{"formula": "BaYAgSe3", "sg": "Cmcm, no. 63", "xc": "r2SCAN+rVV10", "1D u_rms(Ag) at 298 K [Å]": 0.122, "1D u_rms(Ba) at 298 K [Å]": 0.114, "1D u_rms(Y) at 298 K [Å]": 0.094, "1D u_rms(Se) at 298 K [Å]": 0.099}
{"formula": "Ba2MgBiSb", "sg": "Cmc21", "case": "electrons", "xc": "r2SCAN+SOC", "remark": "The undoped crystal's own electrons and holes change the coefficient by 10 μV/K or more up to 10¹⁸ per cm³ at 900 K, and the second set's often at heavier doping and lower temperature too. Those values hang on the gap, and on giving electrons and holes the same relaxation time. r2SCAN usually makes a gap too narrow. HSE06 gives these bands a gap of 0.82 eV", "S (900 K, doping 1e+18 cm⁻³) [uV/K]": -358, "S (900 K, doping 1e+19 cm⁻³) [uV/K]": -358, "S (900 K, doping 1e+20 cm⁻³) [uV/K]": -182, "S (900 K, doping 1e+21 cm⁻³) [uV/K]": -74}
{"formula": "ZrW2O8", "sg": "P213", "case": "Mn on Zr's site, in the growth that favours it most", "xc": "r2SCAN with HSE06 band edges", "remark": "further charges may be stable", "defect formation energy ΔHD,q (q = +1, EF = EV) [eV]": 0.25, "defect formation energy ΔHD,q (q = -1, EF = EV) [eV]": 4.05, "defect formation energy ΔHD,q (q = -2, EF = EV) [eV]": 7.57}
{"formula": "CdCON2H4Cl2", "sg": "P-1, no. 2", "case": "nitrogen vacancy (VN), site multiplicity 2, Wyckoff letter i, coordinates 0.23, 0.84, 0.42", "xc": "r2SCAN+rVV10 with HSE06 band edges", "remark": "further charges may be stable", "photoluminescence linewidth at 300 K for recombination of a valence-band hole with the defect in charge state 0 [eV]": 0.71}
{"formula": "zinc titanium nitride", "sg": "P3m1, no. 156", "xc": "hybrid DFT (HSE06)", "theoretical Eg^dir [eV]": 2.53, "density [g cm⁻³]": 5.56, "formation energy with respect to competing phases [meV per atom]": 49}
{"formula": "Rb3Tl3CoF8", "sg": "R-3m", "xc": "r2SCAN+U", "electron effective mass for density of states calculations [m_0]": 3.5, "CB effective density of states at 300 K [per cm³]": 1.6e+20, "ΔE to next CB (same spin) [eV]": 0.48, "separation between the spin-up and spin-down conduction band minima [eV]": 0.04, "effective mass (holes) [m_0]": 16, "effective hole mass for density of states calculations [m_0]": 11}
{"formula": "Sr4CoAg3", "sg": "R-3m", "xc": "DFT (LDA)", "remark": "not the ground state", "average DOS within approximately ±0.2 eV of the Fermi level [states/eV per atom]": 0.668, "maximum spin magnetic moment on a single atom [μB]": 0.155}
{"formula": "zinc iodate", "sg": "P21, no. 4", "xc": "DFT (r2SCAN)", "remark": "without LO-TO splitting", "ω_max(Γ) [1/cm]": 818}
{"formula": "Ti2AlN", "sg": "P63/mmc", "xc": "PBE+D3", "sound velocity, longitudinal [km/s]": 8.76, "shear-wave speed [km/s]": 5.39, "Debye temperature θD [K]": 757, "experiment": "longitudinal speed of sound 8700 m/s, or 8.7 km/s (211 MAX phase), transverse speed of sound 5328 m/s (211 MAX phase), Debye temperature 740 K (211 MAX phase, from elastic constants)"}
{"formula": "VPdCu", "sg": "P4/nmm, no. 129", "xc": "DFT (r2SCAN)", "Pd NQCC (absolute value) [MHz]": 119, "highest pure quadrupole resonance frequency of palladium [MHz]": 35.8, "electric field gradient (EFG) Vzz at copper nuclei [×10²¹ V/m²]": -0.03}
{"formula": "V2MoFe", "sg": "F-43m", "xc": "DFT (PBEsol)", "lowest zone-center optical phonon frequency (negative if imaginary) [1/cm]": 220.6}
{"formula": "ilmenite cadmium titanate", "sg": "R-3, no. 148", "xc": "DFT (r2SCAN)", "conduction-band Fröhlich electron–phonon coupling constant": 3.10, "electron-polaron binding energy Eb [meV]": 247, "electron polaron mass [m_0]": 5.1, "average ħω_LO [meV]": 75}
{"formula": "BaFe2C2", "sg": "I4/mmm", "xc": "DFT (r2SCAN)", "Im ε_inter at ħω = 3 eV": 6.9, "Im ε_inter at ħω = 5 eV": 7.5}
{"formula": "CuInO2(11-20) covered by GaAs(110), fit 2", "xc": "r2SCAN+rVV10", "work per unit area to separate the interface into two free surfaces [J/m2]": 1.25, "shortest nearest-neighbor distance across the interface [Å]": 1.94, "potential step due to the interface dipole [eV]": 0.759}
{"formula": "Sc11Nb3O24", "sg": "P1, no. 1", "case": "magnesium replacing scandium (MgSc), Wyckoff position 1a (0.02, 0.8, 0.68)", "xc": "r2SCAN with HSE06 band edges", "remark": "further charges may be stable", "zero-phonon line (ZPL) for electron capture at q = 0 [eV]": 3.87, "relaxation energy for electron capture in charge state 0 [eV]": 1.20, "average phonon energy for electron capture in charge state 0 [meV]": 57, "lower bound on the Huang–Rhys factor S for electron capture in charge state 0": 20.9, "classical activation energy for non-radiative electron capture by a centre of charge 0 [eV]": 1.49, "photoluminescence peak energy for radiative recombination of a conduction-band electron with the defect in charge state 0 [eV]": 2.67}
{"formula": "MnPd5", "sg": "P-62m, no. 189", "xc": "hybrid DFT (HSE06)", "remark": "not the ground state", "lowest zone-center optical phonon frequency (negative if imaginary) [1/cm]": 90.69}
{"formula": "Cr2AlC(0001) covered by ThIr5(10-10)", "xc": "r2SCAN+rVV10", "work per unit area to separate the interface into two free surfaces [J/m2]": 4.80, "shortest nearest-neighbor distance across the interface [Å]": 2.22, "CPD [eV]": 0.88}
{"formula": "amorphous SiO2/IrMn interface", "xc": "DFT (r2SCAN)", "remark": "a learned potential made the glass", "effective metal work function [eV]": 4.645, "vacuum WF of the gate electrode with the dielectric removed [eV]": 4.862, "unrelaxed work of separation [J/m2]": 0.851}
{"formula": "non-crystalline cobalt-boron-carbon (67 at.% Co, 28 at.% B and 5 at.% C)", "xc": "DFT (r2SCAN)", "remark": "a learned potential made the glass; this method failed its lab check", "lattice thermal conductivity at 300 K [W/mK]": 0.90}
{"formula": "La3Ga5O12", "sg": "Ia-3d", "xc": "DFT (r2SCAN)", "conduction-band Fröhlich electron–phonon coupling constant": 1.53, "electron-polaron binding energy Eb [meV]": 104, "electron polaron mass [m_0]": 0.47, "hole polaron coupling constant (Froehlich alpha)": 4.68, "hole polaron binding energy [meV]": 335, "m* (hole polaron) [m_0]": 11}
{"formula": "CuZnAs", "sg": "P63mc, no. 186", "case": "(11-20) in-plane biaxial strain of -4.5%", "xc": "DFT (LDA)", "average DOS within approximately ±0.2 eV of the Fermi level [states/eV per atom]": 0.065}
{"formula": "AgCuPdO2", "sg": "P2, no. 3", "xc": "DFT (r2SCAN)", "cell volume per atom [Å3/atom]": 12.8}
{"formula": "Sr2NbO4(100) slab", "sg": "I4/mmm, no. 139", "case": "d_slab = 4.0 Å", "xc": "hybrid DFT (HSE06)", "theoretical E_gap [eV]": 0.00}
{"formula": "ZnMn2(PO4)2", "sg": "C2/c, no. 15", "xc": "r2SCAN+U", "P–O nearest-neighbor distance [Å]": 1.51, "Mn–O nearest-neighbor distance [Å]": 2.01, "Zn–O nearest-neighbor distance [Å]": 2.05}
{"formula": "Mg8Pd(100) slab", "sg": "I4/mmm, no. 139", "case": "Mg-terminated, with 2 Mg beneath", "xc": "DFT (r2SCAN)", "E_vac − EF [eV]": 3.27}
{"formula": "Y2PtAg", "sg": "P4/mmm, no. 123", "case": "neutral yttrium-on-platinum antisite (YPt), 32-atom cell, μi = μi(pure element)", "xc": "hybrid DFT (HSE06)", "remark": "doubtful: it includes the strain energy of another functional's geometry", "formation energy [eV]": 3.80}
{"formula": "AcWN3", "sg": "R3c, no. 161", "xc": "r2SCAN shifted to the HSE06 gap", "static index of refraction (electronic only)": 3.12, "electronic dielectric constant": 9.75, "refractive index at 589 nm": 3.51, "long-wavelength refractive-index anisotropy": 0.332, "birefringence Δn at 589 nm": 0.457, "threshold energy for direct absorption of 1 per micrometer [eV]": 2.62}
{"formula": "Zr2NiGeSi", "sg": "C2/m", "case": "+2.4% biaxial strain in the (001) plane", "xc": "DFT (r2SCAN)", "average DOS within approximately ±0.2 eV of the Fermi level [states/eV per atom]": 0.489, "E_strain [meV per atom]": 14.47, "average in-plane stress (tensile positive) [GPa]": 6.039}
{"formula": "ICl2", "sg": "P1, no. 1", "xc": "r2SCAN+rVV10", "average QTAIM atomic volume of I [Å^3]": 34.7, "average QTAIM atomic volume of Cl [Å^3]": 30.6}
{"formula": "Hf2Ge", "sg": "I4/mcm, no. 140", "case": "+1% [110] uniaxial strain, lateral dimensions fixed", "xc": "PET-MAD-S 1.6 (machine-learned potential)", "lowest zone-center optical phonon frequency (negative if imaginary) [1/cm]": 81.62}
{"formula": "Zr2Ni2AlBi", "sg": "I-42d, no. 122", "xc": "HSE06+SOC", "intrinsic σ/τ at 600 K [×10¹⁸ per Ω m s]": 0.019, "intrinsic σ/τ at 900 K [×10¹⁸ per Ω m s]": 0.32}
{"formula": "InGaSb2(100) [zincblende (110)] covered by Pt5Se4(001)", "xc": "r2SCAN+rVV10", "shortest nearest-neighbor distance across the interface [Å]": 2.63, "potential step due to the interface dipole [eV]": 0.63}